DFT results

## antifluorite Rb<sub>2</sub>Te
GW (G0W0 from PBE) results
theoretical energy gap: 3.45 eV
experiment: Rb2Te (phase not stated): band gap = 3.3 eV

## GaHg<sub>3</sub>OF<sub>7</sub> in P3m1, trigonal
r²SCAN+D4 results
net magnetization: 0.00 Bohr magnetons per atom

## Pd in Fm-3m, +1.12% shear strain between [110] and [001]
r2SCAN results
electron-phonon coupling parameter: 0.396
electron mean free path λ (300 K): 7.834 nm

## ZnEuSbF in P4/nmm, tetragonal
r²SCAN+rVV10 results
remark: the magnetic order is undecided
net magnetization: 0.00 Bohr magnetons per atom

## VP in P6<sub>3</sub>/mmc, hexagonal, on the lattice of TiP
r²SCAN+SOC results
density of states within about 0.2 eV of the Fermi energy: 1.118 states/eV per atom

## NbO2F in Imma
r²SCAN with independent particles and HSE06's gap, at 589 nm results
Δn at 589 nm (for hν < direct E<sub>g</sub>): 0.782
refractive index n at 589 nm (below the direct band gap): 2.25

## Np<sub>3</sub>Cs<sub>2</sub>O<sub>11</sub> in P4mm, tetragonal
r2SCAN results
ΔH<sub>f</sub>: -2.67 eV per atom

## Mn<sub>2</sub>KAsS in I4mm, tetragonal
HSE06 results
theoretical energy gap: 1.61 eV